formula  symmetry  system  theory  remark  result
Sn3PbTe4  Pm-3m, No. 221  P = 6 GPa  DFT-HSE06  -  computed band gap 0.00 eV
KC3O4N3  C2/m, No. 12  potassium-site vacancy, atomic chemical potentials pinned by the products of host decomposition  r2SCAN with HSE06 band edges  further charges may be stable  formation energy with Fermi level in mid gap 1.78 eV
V3NiPt4  Pmmm, No. 47  -  DFT-r2SCAN  -  shear modulus 117 GPa; Young's modulus 298 GPa; Poisson ratio 0.27; density 14.7 g/cm³; hydrostatic bulk modulus 217 GPa; universal anisotropy index 0.58
CaRhF5  C2/c, No. 15  -  DFT-r2SCAN  -  energy above hull 33 meV/atom; cohesive energy 4.52 eV/atom; density 3.82 g/cm³
film of Fm-3m MgO(100) on P63mc BeO(10-10)  -  -  r2SCAN+rVV10  -  work of separation 0.851 J/m²; shortest distance across 1.80 Å; interface dipole -1.70 eV
DyFe2Co2B  Cmm2, No. 35  -  DFT-r2SCAN  -  volume 12.8 Å³ per atom
FeAl5  I4/mcm  -  DFT-r2SCAN  -  largest atomic moment 1.28 μB; magnetisation 0.00 T; size of the spin polarisation at Fermi level 0.00 %; lead of parallel spins over the best other order -8 meV per magnetic atom
LaAg2BiO2S2  P4mm, No. 99  -  DFT-r2SCAN  -  mean Bader charge (Ag) 0.32 e; mean Bader charge (La) 2.07 e; mean Bader charge (Bi) 1.85 e; mean Bader charge (O) -1.29 e; mean Bader charge (S) -1.00 e
Fe3Ni2Pd(131) surface  Cmmm, No. 65  top layer Fe3Ni2Pd, then Fe3Ni2Pd  DFT-r2SCAN  -  tensile surface stress averaged over directions 2.0 N/m
amorphous Ge37Sb6Si6Se36.7Te14.3  -  -  DFT-HSE06  a learned potential made the glass  computed gap without tail states 1.683 eV
LaLiCu2Ni2  P-3m1, No. 164  -1% isotropic strain within the (10-10) plane  PET-MAD-S 1.6 (machine-learned potential)  -  volume 15.6 Å³ per atom
KIrH2Cl8  P-1, No. 2  -  r2SCAN+rVV10  -  volume 22.1 Å³ per atom
Pt4In3Ga  I4/mmm, No. 139  -  PET-OMAD-S (machine-learned potential)  -  energy of formation -0.39 eV per atom
tri-alpha-PbO2-type zinc tantalate  -  zinc-site vacancy, growth conditions giving the lowest defect formation energy  r2SCAN with HSE06 band edges  -  formation energy with Fermi level at valence band top (charge +4) 0.44 eV; formation energy with Fermi level at valence band top (charge +3) 0.08 eV; formation energy with Fermi level at valence band top (charge +1) 2.80 eV; formation energy with Fermi level at valence band top (charge 0) 4.41 eV; formation energy with Fermi level at valence band top (charge -2) 6.01 eV
Y3NiIn2Ga3  P-62m, No. 189  -  DFT-r2SCAN  -  states at the Fermi level per eV per atom of its element (Y 4d) 0.45; states at the Fermi level per eV per atom of its element (Ni 3d) 0.55; states at the Fermi level per eV per atom of its element (In 5s) 0.046; states at the Fermi level per eV per atom of its element (In 5p) 0.22; states at the Fermi level per eV per atom of its element (Ga 4s) 0.096; states at the Fermi level per eV per atom of its element (Ga 4p) 0.18
Zr2S  P63/mmc, No. 194  +1.5% uniaxial strain parallel to [0001]  DFT-PBEsol  -  density of states within about 0.2 eV of the Fermi level 0.491 states/eV per atom; energy relative to the unstrained cell 2.976 meV/atom; uniaxial stress, positive in tension 3.068 GPa
CeGa2  P6/mmm, No. 191  -  DFT-r2SCAN  -  density 6.83 g/cm³; energy above competing phases 11 meV/atom; cohesive energy 3.94 eV/atom
Zr3Ni2Si4  C2/m, No. 12  tungsten dopant on a zirconium site (13-fold site), 1 of 9 replaced  DFT-PBEsol  -  density of states within about 0.4 eV of the Fermi level 0.402 states/eV per atom
Co3RuIr4  P4/mmm, No. 123  -  DFT-r2SCAN  -  unscreened plasma energy of free electrons 6.12 eV; least unscreened plasma energy over polarisations 4.37 eV; plasmonic quality −ε1/ε2 at 633 nm 0.61; sunlight absorbed by an opaque piece 23 %; daylight through a 10 nm film 9 %; width of hyperbolic range 0.00 eV
BaSrHgSn  F-43m, No. 216  -  DFT-HSE06  -  computed least direct gap 0.70 eV; computed band gap with spin-orbit coupling 0.22 eV; computed least direct gap with spin-orbit coupling 0.27 eV
BaPd2Ga  R-3m, No. 166  -  DFT-PBEsol  -  resistivity times mean free path, ρλ (in the basal plane) 10.99 10⁻¹⁶ Ω m²; resistivity times mean free path, ρλ (along c) 33.77 10⁻¹⁶ Ω m²; Poisson's ratio (Hill average) 0.333; longitudinal speed of sound in a polycrystal 3.422 km/s; transverse speed of sound in a polycrystal 1.712 km/s; elastic Debye temperature 201.7 K
V7Ru5  Cmmm  (010) surface, 6.3 Å film  DFT-PBEsol  -  work function 4.83 eV
suanite (magnesium pyroborate)  -  -  DFT-HSE06  -  lattice thermal conductivity in its best direction at 300 K by the Boltzmann equation in HSE06 8.91 W/(m K)
CuSeO3  P21/c  -  r2SCAN+rVV10  -  hole mass (along b) 7.2 m_e; hole mass (at 22° from the normal to the bc plane) 7.7 m_e; hole mass (along [10−1]) 12 m_e